According to MACE-MPA-0 (machine-learned potential), CdO8Zn3 (space group R-3, rhombohedral) has a Hill shear modulus of 44.31 GPa, a VRH-averaged elastic modulus E of 119.4 GPa, a maximum zone-centre vibrational frequency of the computational cell of 737.7 cm^-1, an enthalpy of mixing ΔH_mix from the Pa-3 end members ZnO2 and CdO2 of 14.40 meV per atom, a ν (Hill average) of 0.348 and an isotropic aggregate VP of 5.850 km s⁻¹.
At the PET-OMAD-S (machine-learned potential) level, C2Ge3Sn (space group P3m1, trigonal) shows a Hill shear modulus of 56.72 GPa, a VRH-averaged elastic modulus E of 143.7 GPa, an elastic modulus C11 of 174.6 GPa, an elastic modulus C12 of 65.82 GPa, an elastic modulus C13 of 53.98 GPa and an elastic modulus C33 of 229.5 GPa.
At the MACE-MPA-0 (machine-learned potential) level, AlCo2Ga2 (space group P-3m1, trigonal) shows a Hill shear modulus of 61.70 GPa, a VRH-averaged elastic modulus E of 158.4 GPa, an elastic modulus C11 of 194.0 GPa, an elastic modulus C12 of 75.19 GPa, an elastic modulus C13 of 73.37 GPa and an elastic modulus C33 of 278.9 GPa.
At the DFT-PBEsol level, BiCsNa2 (space group Fm-3m, cubic) (on the lattice of CsNa2Sb) shows a Hill shear modulus of 12.40 GPa, a VRH-averaged elastic modulus E of 31.16 GPa, an elastic modulus C11 of 41.91 GPa, an elastic modulus C12 of 11.05 GPa and an elastic modulus C44 of 10.71 GPa.
At the MACE-MPA-0 (machine-learned potential) level, TaV2Ge6 (space group C222) shows a Hill shear modulus of 109.9 GPa, a VRH-averaged elastic modulus E of 271.3 GPa, a ν (Hill average) of 0.234, an isotropic aggregate VP of 6.045 km s⁻¹, a speed of sound (shear waves, polycrystal) of 3.560 km s⁻¹ and an elastic Debye temperature θD of 473.2 K.
According to MACE-MPA-0 (machine-learned potential), CuSnZn2O4 (space group Pmm2) has a Hill shear modulus of 14.19 GPa, a VRH-averaged elastic modulus E of 39.70 GPa, a ν (Hill average) of 0.399, an isotropic aggregate VP of 3.971 km s⁻¹, a speed of sound (shear waves, polycrystal) of 1.628 km s⁻¹ and an elastic Debye temperature θD of 224.4 K.
According to PET-OMat-S (machine-learned potential), AlY2Zn (space group P4/mmm, tetragonal) has a Hill shear modulus of 33.60 GPa, a VRH-averaged elastic modulus E of 84.89 GPa, an elastic modulus C11 of 81.19 GPa, an elastic modulus C12 of 47.27 GPa, an elastic modulus C13 of 50.65 GPa and an elastic modulus C33 of 78.03 GPa.
At the SevenNet-0 (machine-learned potential) level, B2FeMo (space group Amm2, orthorhombic) shows a Hill shear modulus of 52.69 GPa, a VRH-averaged elastic modulus E of 147.7 GPa, a ν (Hill average) of 0.402, an isotropic aggregate VP of 6.491 km s⁻¹, a speed of sound (shear waves, polycrystal) of 2.631 km s⁻¹ and an elastic Debye temperature θD of 419.4 K.
According to SevenNet-l3i5 (machine-learned potential), Al4CoCuNi2 (space group Pmmm, orthorhombic) has a Hill shear modulus of 44.52 GPa, a VRH-averaged elastic modulus E of 122.1 GPa, a ν (Hill average) of 0.371, an isotropic aggregate VP of 6.069 km s⁻¹, a speed of sound (shear waves, polycrystal) of 2.746 km s⁻¹ and an elastic Debye temperature θD of 400.1 K.
According to PET-OMat-S (machine-learned potential), AgTlTe2 (space group I-42d) has a Hill shear modulus of 11.89 GPa, a VRH-averaged elastic modulus E of 31.79 GPa, an elastic modulus C11 of 40.71 GPa, an elastic modulus C12 of 27.73 GPa, an elastic modulus C13 of 28.36 GPa and an elastic modulus C33 of 42.93 GPa.
According to SevenNet-0 (machine-learned potential), ScRh2Si2 (space group I4/mmm) has a Hill shear modulus of 36.98 GPa, a VRH-averaged elastic modulus E of 102.9 GPa, an elastic modulus C11 of 201.8 GPa, an elastic modulus C12 of 138.8 GPa, an elastic modulus C13 of 124.9 GPa and an elastic modulus C33 of 241.1 GPa.
According to MACE-MPA-0 (machine-learned potential), AsGaNi2O6 (space group R3, rhombohedral) (on the lattice of SbNi2GaO6) has a Hill shear modulus of 35.81 GPa, a VRH-averaged elastic modulus E of 96.24 GPa, an elastic modulus C11 of 229.7 GPa, an elastic modulus C12 of 89.36 GPa, an elastic modulus C13 of 26.99 GPa and an elastic modulus C33 of 194.6 GPa.
At the rigid-ion Morse (force field) level, GeMg2O8SnZn2 (space group C2/m, monoclinic) shows a Hill shear modulus of 73.02 GPa, a VRH-averaged elastic modulus E of 190.2 GPa, a maximum zone-centre vibrational frequency of the computational cell of 815.7 cm^-1, an enthalpy of mixing ΔH_mix from the Imma end members MgZnSnO4 and MgZnGeO4 of 10.39 meV per atom, a ν (Hill average) of 0.302 and an isotropic aggregate VP of 6.897 km s⁻¹.
At the DFT (LDA) level, HNa (space group Fm-3m, cubic) shows a Hill shear modulus of 22.97 GPa, a VRH-averaged elastic modulus E of 53.95 GPa, an elastic modulus C11 of 55.81 GPa, an elastic modulus C12 of 13.49 GPa, an elastic modulus C44 of 24.27 GPa and a maximum zone-centre vibrational frequency of the computational cell of 870.8 cm^-1.
According to PET-OMAD-S (machine-learned potential), Ag2CuS4Sb (space group I-42m, tetragonal) has a Hill shear modulus of 16.67 GPa, a VRH-averaged elastic modulus E of 46.05 GPa, an elastic modulus C11 of 73.07 GPa, an elastic modulus C12 of 55.37 GPa, an elastic modulus C13 of 60.30 GPa and an elastic modulus C33 of 88.86 GPa.
According to DFT (r2SCAN), Ca2Ta2O7 (space group Fd-3m) has a Hill shear modulus of 107.6 GPa, a VRH-averaged elastic modulus E of 265.0 GPa, an elastic modulus C11 of 289.7 GPa, an elastic modulus C12 of 102.0 GPa and an elastic modulus C44 of 117.9 GPa.